First-principles data

F₇ScSr₂ (P2₁/c)
functional: r²SCAN
bulk modulus B: 77 GPa

Cd₂InLaSi (I4mm), lattice parameters set to Mg₂LaInSi values
functional: SCAN
computed VBM–CBM gap: 0.00 eV

C₆H₄FeN₃O₄S (P1̄)
functional: r2SCAN+rVV10
electron effective mass m*: 19.00 m_0

Co₃Cu (R3̄m)
functional: r²SCAN
heat of formation: 0.05 eV atom⁻¹

B₃C₄Y₄ (P1̄)
functional: r²SCAN
⟨q_Bader⟩(Y): 1.86 e
⟨q_Bader⟩(B): 0.76 e
⟨q_Bader⟩(C): -2.44 e

BaMnOS (P2₁/m), (010) in-plane biaxial strain of -1%
functional: HSE06
lattice parameter along the a axis: 4.048 Å
unit-cell edge length b: 6.180 Å
c-axis lattice parameter: 6.723 Å
calculated density: 4.975 g/cm³
average nearest-neighbor distance: 2.321 Å
d_min(Mn–first shell): 1.988 Å

AgIn₂PSe₂ (I4̄m2), F substitutional on Se (F_Se), in the growth regime where the defect forms most readily
functional: r2SCAN+rVV10 with HSE06 band edges
E_f(q = +1, E_F = E_VBM): 0.71 eV
E_f(q = 0, E_F = E_VBM): 1.56 eV
E_f(q = -1, E_F = E_VBM): 2.52 eV

AsIn₅NP₃ (Imm2), under uniaxial strain of -3% in the [100] direction
functional: PBEsol
average volume per atom: 23.3 Å3/atom

In₅LuRu (P4/mmm)
functional: PET-MAD-S 1.6 (machine-learned potential)
wavenumber of the lowest-lying optical phonon at the Brillouin zone centre (negative if imaginary): 67.95 cm⁻¹

Se₈SrZr₄ (R3̄m), (0001) facet, Sr termination above 4 Se and, on the other side, 4 Se termination above 4 Zr
functional: r2SCAN+rVV10
average surface energy: 0.48 J/m^2
average of the principal surface stresses (mean of both faces, tension positive): 0.0 N/m

CoGa₃Sn₂Y₃ (P6̄2m)
functional: r²SCAN
density of states at the Fermi level with spin-orbit coupling: 0.34 per eV per atom

Cl₃Re (R3̄m)
functional: r2SCAN+rVV10
Re–Cl nearest-neighbor distance: 2.25 Å

HILi₂O (Pnma), Ho substitutional on Li (Ho_Li)
functional: r2SCAN with HSE06 band edges
number of unpaired electrons outside 4f shells in charge state +2: 0.00
number of unpaired electrons outside 4f shells in charge state +1: 1
number of unpaired electrons outside 4f shells in charge state -1: 1

NaRa2NpO6 (Fm-3m)
functional: r²SCAN
heat of formation: -2.86 eV atom⁻¹

alpha-BrNTi, calculated at 300 K
functional: r2SCAN+rVV10
median mean free path (MFP) of heat-conducting phonons: 37 nm
median heat-carrier speed: 3.3 km s⁻¹
median τ_ph (heat carriers): 13 ps

NbO₁₀V₃ (P1)
functional: PBEsol
average volume per atom: 10.7 Å3/atom